Simulation summary

1. As2 Cu1 Y1 (space group No. 12): PBEsol electronic density of states near the Fermi level (within about 0.4 eV) 0.208 states/eV per atom
2. Sb2 Sn1 Sr1 (space group No. 122), temperature: 300, bands: hse06, doping: 20: Boltzmann transport at a constant relaxation time (r²SCAN's bands fitted to HSE06's, with spin-orbit coupling) constant-relaxation-time thermoelectric power for 10²⁰ electrons/cm³ at 300 K -121 μV/K, n-type conductivity mass at 300 K and a doping level of 10²⁰ cm⁻³ 0.53 m0, Fermi surface complexity factor at 300 K for an electron concentration of 10²⁰ cm⁻³ 2.5, peak thermoelectric power factor (PF) for electrons at 300 K with a constant relaxation time of 10 fs 7.9 μW/(cm K²), best-axis power factor S²σ at optimal electron doping at 300 K for a relaxation time of 10 fs 7.9 μW/(cm K²), ratio of the maximum n-type power factor along the best axis to the worst-axis power factor at the same carrier concentration and 300 K 1.0
3. orthorhombic CoSe2 (space group No. 58): r2SCAN mean onsite force constant of the cobalt atoms 145 N/m, mean onsite force constant of the selenium atoms 139 N/m
4. Au1 Ba2 Sr1 (space group No. 160): r2SCAN volume 51.5 Å3/atom
5. C6H8Cl2N2Pd (space group No. 13): r²SCAN+rVV10 11 component of the elastic stiffness tensor in Voigt notation 22.5 GPa, 12 component of the elastic stiffness tensor in Voigt notation 5.5 GPa, 13 component of the elastic stiffness tensor in Voigt notation 15.0 GPa, 22 component of the elastic stiffness tensor in Voigt notation 51.1 GPa, 23 component of the elastic stiffness tensor in Voigt notation 3.7 GPa, 33 component of the elastic stiffness tensor in Voigt notation 30.6 GPa
6. Ca1 Nb1 O4 Ta1 (space group No. 28), temperature: 300: Boltzmann equation in PET-MAD, on a structure that the potential relaxed and DFT didn't average lattice thermal conductivity at 300 K from the Boltzmann transport equation with a machine-learned potential 21.96 W/(m·K), MLIP-BTE lattice thermal conductivity κL in the best-conducting direction at 300 K 29.63 W/(m·K), smallest principal value of the MLIP-based BTE lattice thermal conductivity tensor at 300 K 8.41 W/(m·K), ratio of κL along the most conductive direction to that along the least conductive at 300 K (Boltzmann transport, ML interatomic potential) 3.52, average isotopically pure lattice thermal conductivity at 300 K (BTE, machine-learning potential) 22.17 W/(m·K), mean frequency-normalised phonon linewidth at 300 K from MLIP-based Boltzmann transport 0.62 %
7. B1 Ni3 Y1 Zn1 (space group No. 191): r²SCAN+DMFT at 600 K with a fixed double counting, paramagnetic DMFT spectral gap in the paramagnetic state 0.0 eV, m*/m_band (DMFT) 1.14, linear specific-heat coefficient γ (DMFT, per f.u.) 7.2 mJ/(mol K²), highest DMFT-calculated instantaneous local moment along the quantization axis 1.00 Bohr magnetons, largest long-lived local moment along one axis in paramagnetic DMFT 0.04 Bohr magnetons
8. Au6 Ge4 Sr1 (space group No. 121): r2SCAN average Sr Bader charge 1.46 e, average Au Bader charge -0.49 e, average Ge Bader charge 0.37 e
9. hexagonal perovskite RbNiCl3 (21-30), Cl-terminated, with Cl, Rb and Cl beneath: r²SCAN+U magnetization integrated within the sphere around each topmost Ni atom 1.67 Bohr magnetons
10. Bi2 Fe1 Nb4 (space group No. 140): r²SCAN with spin–orbit coupling Fe orbital magnetic moment (spin quantization axis along c) 0.054 Bohr magnetons
11. C4 Na2 O8 Sn1 (space group No. 15): r2SCAN Frohlich constant for electrons 10.8, average LO phonon energy 37 meV
12. WGe2 (space group I4/mmm): PET-OMat-S (machine-learned potential) lowest optical-branch frequency at the BZ center (negative for an imaginary mode) 154.7 cm-1
13. amorphous Si73Al27 oxynitride with 63% N: r²SCAN+rVV10 (remark: a learned potential made the glass) ion-clamped dielectric constant 3.54, εs 7.91
14. Hf1 O9 Sr3 Ti2 (space group No. 164): r2SCAN Frohlich constant for electrons 2.42, stabilisation energy of the electron polaron 197 meV, polaron mass for electrons 1.3 m0, Fröhlich α (holes) 3.54, hole polaron stabilization energy 293 meV, polaron mass for holes 4.3 m0
15. a-Cu50Hf50: r2SCAN (remark: a learned potential made the glass) dens. 12.0 g/cm^3
16. MoPd6Pt2 (space group C2/m): r2SCAN unscreened free-electron (Drude) plasma energy 3.68 eV, lowest principal unscreened plasma frequency 3.24 eV, Q_LSP (−ε′/ε″) at 633 nm 0.52, fraction of incident sunlight absorbed by an opaque specimen 26 %, visible light transmittance of a 10 nm film 11 %, hyperbolic spectral bandwidth Δ(ħω) 0.00 eV
17. 1L WS2 in contact with Pb(110): r²SCAN+rVV10 with HSE06 band edges (remark: this method failed a lab check: a barrier's change between two contacts, against spectra) φBn 0.387 eV, φBp 1.679 eV
18. Cl6 Ir1 Mg1 Rb1 (space group No. 149): SevenNet-l3i5 (machine-learned potential) B0 23 GPa
19. Ca1 Fe1 O6 Si2 (space group No. 15): r²SCAN0, Reuss's bound, as under hydrostatic pressure B0 117 GPa [measured: bulk modulus 120 GPa (hedenbergite)]
20. P-6m2 TaN(10-10) on P-62m CaAgP(10-10): r²SCAN+rVV10 minimum interfacial distance 1.82 Å
21. Co3 In2 Zn1 (space group No. 123): r2SCAN principal EFG component Vzz at the Zn site 1.13 ×10²¹ V/m², zinc electric field gradient (EFG) asymmetry parameter 0.75, magnitude of the Zn quadrupole coupling constant 3.34 MHz, position of the highest-frequency peak in the zinc NQR spectrum 0.922 MHz, principal EFG component Vzz at the In site 0.79 ×10²¹ V/m², indium electric field gradient (EFG) asymmetry parameter 0.38
22. Au1 Co1 Fe2 N1 (space group No. 123): r²SCAN with spin–orbit coupling m_orb(N) for M ∥ a 0.003 Bohr magnetons
23. CaTeO3·H2O (space group No. 14): r²SCAN+rVV10 shortest H–O bond length 0.99 Å, shortest Te–O bond length 1.87 Å, shortest Ca–O bond length 2.32 Å
24. La7 Rh5 (space group No. 12): r2SCAN N_5d(EF) of La in states/(eV·La atom) 0.68, N_4f(EF) of La in states/(eV·La atom) 0.063, N_4d(EF) of Rh in states/(eV·Rh atom) 0.13